Simulation summary

When HgN2F2 in C2/m is calculated with r2SCAN+rVV10, the electrons per atom (filled shells, Hg 5d) is 9.9, the band centre from the valence band top (filled shells, Hg 5d) is -3.78 eV, the electrons per atom (filled shells, N 2p) is 3.0, the band centre from the valence band top (filled shells, N 2p) is -4.45 eV, the electrons per atom (filled shells, F 2p) is 5.7 and the band centre from the valence band top (filled shells, F 2p) is -2.43 eV.
When IrAsSe in Pca2$_{1}$ (at a temperature of 300 K) is calculated with r²SCAN, the frequency below which heat is carried (50%) is 73 cm-1 and the frequency below which heat is carried (90%) is 140 cm-1.
When Ce$_{3}$EuErN$_{5}$ in P-1 is calculated with r²SCAN, the energy above competing phases is 16 meV/atom.
We ran r2SCAN+rVV10 on C12H12CuN12 in C2/c and found that its elastic constant (C44) is 6.1 GPa, its elastic constant (C55) is 12.0 GPa, its elastic constant (C66) is 5.4 GPa, its elastic constant (C15) is -9.6 GPa, its elastic constant (C25) is -2.9 GPa and its elastic constant (C35) is -2.2 GPa.